Calculated properties

Task: estimate the DFT-PBEsol result for the (001) Ta2NbGe6 surface (space group C222) (thickness t = 6.8 Å).
Answer: E_vac − EF 4.39 eV

Q: What does DFT-r2SCAN give for the (10-12) CsAu2Sn2 surface (space group P-3m1)?
A: The E_vac − EF is 3.32 eV.

Q: What does DFT-PBE give for the (110) CsCl-type FeSi surface (without spin polarization)?
A: The E_vac − EF is 4.92 eV.

Q: What does DFT-r2SCAN give for the (012) Sc2Au surface (space group Pnma)?
A: The E_vac − EF is 3.43 eV.